DFT results

Pd₇MgSb₂ in I4/mmm, no. 139 was studied in r²SCAN, where its interband ε2 at 3 eV equals 11 and its interband ε2 at 5 eV equals 5.3. Within r2SCAN+rVV10, BiIn₂Sb in P-4m2, no. 115 is found to have an interband ε2 at 3 eV of 10 and an interband ε2 at 5 eV of 8.9. Sn₆Ru₄Ca in I-42m, no. 121 was studied in r²SCAN, where its interband ε2 at 0.5 eV equals 45, its interband ε2 at 0.75 eV equals 15, its interband ε2 at 1 eV equals 11, its interband ε2 at 1.25 eV equals 15, its interband ε2 at 1.5 eV equals 20 and its interband ε2 at 2 eV equals 13. anti-ThCr2Si2-type BiHo₂O₂ was studied in r²SCAN, where its interband ε2 at 3 eV equals 1.3 and its interband ε2 at 5 eV equals 9.1.